Computed values

YAuO$_2$ (R$\bar{3}$m, no. 166) | PBEsol | CBM effective mass: 0.38 mₑ
AuGaSe$_2$ (I$\bar{4}$2m, no. 121) | r2SCAN+rVV10 | m*$_{DOS}$ (electrons): 0.49 mₑ | effective density of states in the conduction band at 300 K: 8.7e+18 cm⁻³ | spacing of the two lowest CBs: 1.19 eV | hole effective mass: 0.65 mₑ | density of states effective mass of holes: 3.2 mₑ | N$_V$ (300 K): 1.5e+20 cm⁻³
NbRh$_2$Cu (100) surface (P4/mmm, no. 123), RhCu termination above NbRh | r²SCAN | electron work function: 4.45 eV
ZnSeO3 (Pnma), Pm on Zn's site | HSE06 (remark: 4f levels left out) | trap level E$_t$ − E$_v$ (1-/1+): 3.33 eV | trap depth E$_c$ − E$_t$ (1-/1+): 1.85 eV
Ca$_2$MgSn$_9$ (P4/mmm, no. 123) | r²SCAN | electronic density of states at the Fermi level N(E$_F$): 0.34 per eV per atom
ThNI (P4/nmm), N on I's site | r2SCAN+rVV10 with HSE06 band edges | no-phonon line energy for hole trapping by the defect in charge state -2: 1.96 eV | Franck–Condon relaxation energy on hole trapping by the -2 charge state: 0.76 eV | ⟨ħω⟩ (h⁺ capture, initial q = -2): 45 meV | lower bound to the Huang-Rhys S factor for hole capture at a centre in charge state -2: 17.1 | classical barrier for nonradiative hole capture in charge state -2: 0.47 eV | E$_{em}$ (radiative h⁺ capture, initial charge -2): 1.20 eV
RbSr$_2$SbO$_5$ (Immm, no. 71) | r²SCAN | average atomic basin volume of rubidium from Bader analysis: 24.4 Å3 | average atomic basin volume of strontium from Bader analysis: 17.1 Å3 | average atomic basin volume of antimony from Bader analysis: 9.0 Å3 | average atomic basin volume of oxygen from Bader analysis: 15.4 Å3
Fe3AuAl4 (P4/mmm) | r²SCAN | density of states at the Fermi energy including spin-orbit interaction: 0.60 per eV per atom